Simulation summary

We ran r²SCAN+D3(BJ) on AlSBr (C2/m) and found that its unit-cell volume (Z = 4) is 313.0 Å³.
We ran r2SCAN on Ba3 Ni1 O6 Pu1 (R-3c) and found that its unit-cell volume (hexagonal axes) is 1071 Å³, its number of atoms in the cell is 66 and its volume per atom is 16.22 Å³.
We ran r2SCAN on LiRhAs (Pnma) and found that its unit-cell volume (12 atoms) is 185.0 Å³.
We ran LDA on TlGaF4 (I-4m2) and found that its unit-cell volume (12 atoms) is 189.2 Å³.
We ran SG4 on Au4 Bi4 Si1 Sn1 (Pm) and found that its unit-cell volume is 248.2 Å³ and its number of formula units Z is 1.
When rhombohedral barium bismuthate (R-3) is calculated with r2SCAN, the unit-cell volume (hexagonal axes, Z = 6) is 497.4 Å³.
We ran BEEF-vdW on HfTiB4 (Immm) and found that its unit-cell volume is 111.6 Å³ and its number of atoms in the cell is 12.
When Sc6GeSe5 (C2/m) is calculated with r2SCAN, the unit-cell volume (24 atoms) is 493.4 Å³.
We ran MACE-MPA-0 (machine-learned potential) on Co1 Cu1 P2 Y1 (I-4m2) and found that its unit-cell volume is 144.5 Å³ and its number of formula units Z is 2.
We ran PBE+D3(BJ) on CsO3Cl (R3m) and found that its unit-cell volume (hexagonal axes) is 302.6 Å³ and its number of formula units Z is 3.
When K1 La1 O2 (R-3m) is calculated with PBEsol, the unit-cell volume (hexagonal axes, Z = 3) is 218.2 Å³.
We ran r²SCAN+rVV10 on As1 La1 S1 (Pnma) and found that its unit-cell volume (24 atoms) is 574.8 Å³.
When Cs1 In6 Rb2 (I4/mmm) is calculated with r2SCAN, the unit-cell volume is 754.0 Å³ and the number of atoms in the cell is 18.
We ran r²SCAN+rVV10 on La1 Ru1 Sb3 (Pbcm) and found that its unit-cell volume is 496.8 Å³, its number of atoms in the cell is 20 and its volume per atom is 24.84 Å³.
We ran r²SCAN+rVV10 on Al5 Co1 Y1 (P4/mmm) and found that its unit-cell volume is 118.7 Å³ and its number of formula units Z is 1.
We ran r2SCAN on Bi1 Cl6 K3 (Fm-3m) and found that its unit-cell volume is 1416 Å³ and its number of formula units Z is 4.
When C1 Ge1 Si1 Sn1 (C2) is calculated with r2SCAN, the unit-cell volume (16 atoms) is 286.9 Å³.
We ran WC on aluminum antimonide (F-43m) and found that its unit-cell volume is 233.0 Å³ and its number of formula units Z is 4.
When Cd2 S1 Te3 Zn2 (Cm) is calculated with PBEsol, the unit-cell volume is 459.3 Å³ and the number of formula units Z is 2.
When In1 La4 N1 Sn1 (Cmcm) is calculated with r2SCAN, the unit-cell volume is 857.4 Å³, the number of formula units Z is 4 and the volume per atom is 30.62 Å³.
We ran r2SCAN on Co1 Ge4 Ni3 Y2 (P-4m2) and found that its unit-cell volume is 157.7 Å³ and its number of atoms in the cell is 10.
We ran r2SCAN on Ag3 Au1 S2 (R-3m) and found that its unit-cell volume (hexagonal axes) is 458.3 Å³ and its number of atoms in the cell is 18.
We ran r2SCAN on Os2 Rh1 (Cmcm) and found that its unit-cell volume is 166.3 Å³ and its number of atoms in the cell is 12.
We ran rev-vdW-DF2 on Mg2 Ti1 Zr1 (P4mm) and found that its unit-cell volume is 83.94 Å³ and its number of formula units Z is 1.